DFT results

BiMg2FeO6 in R3 (at 300 K) was studied in r2SCAN+U, where its lattice thermal conductivity (a) equals 8.6 W/(m K), its lattice thermal conductivity (b) equals 8.6 W/(m K) and its lattice thermal conductivity (c) equals 9.3 W/(m K).